iron oxybromide (Pmmn) by r2SCAN+U => largest atomic magnetic moment 3.86 Bohr magnetons, saturation magnetization 0.00 T, energy of the lowest non-ferromagnetic order relative to the ferromagnetic state -103 meV per magnetic atom
HgZn₂Te₃ (mercury zinc telluride) (Imm2), (010)-oriented surface, 19.7 Å film by HISS+SOC => conduction band minimum below the vacuum level 3.72 eV
Fe₂Pd₈As (iron palladium arsenide) (C2/m) by r²SCAN => As 4p electron count per atom (filled states) 3.4, occupied As 4p band centre relative to E_F -4.77 eV
ZnSi₃C₂N₂ (P4̄m2) by r²SCAN => heat of formation -0.56 eV/atom
Ti₂Ni₂GaSb (titanium nickel gallium antimonide) (I4̄2d) by r²SCAN => peak electromechanical coupling k² of the shear thickness mode 0.8 %, largest effective transverse piezoelectric coefficient of a clamped film 0.47 C m⁻², largest piezoelectric energy harvesting (PEH) figure of merit 0.88 GPa
TiWN3 (C2/m), no spin by r²SCAN => cell volume per atom 10.2 A^3/atom
K₂Er₂NpSe₆ (potassium erbium neptunium selenide) (C2/m) by r2SCAN+rVV10 => energy separation to the next valence band of the same spin 0.03 eV
Sc4CoCu2Zn (R-3m) by r²SCAN => shear modulus G 48.5 GPa, Young's modulus E 123 GPa, negative ratio of transverse to axial strain 0.27, crystallographic density D_x 5.26 g/cc, B 89.8 GPa, universal anisotropy index A^U 0.20